Simulation summary

r²SCAN with the RPA's correction run on ordered Mg0.5Hg0.5 (space group #221) finished: RPA-corrected average energy of a set of vacancies = 0.51 eV